Formula & Symmetry & System & Theory & Work function [eV] \\
\hline
Sc3GaC(100) slab & Pm-3m & top layer Sc2C, then ScGa & r²SCAN & 3.42 \\
Zr2PdSb3(101) slab & P-4m2 & top layer a half layer of Sb, then Sb and Zr & r²SCAN & 4.65 \\